First-principles data

KMgMnCl5 (C2/c, #15) was studied in r2SCAN+U+rVV10, where its energy separation to the next valence band of the same spin equals 0.00 eV.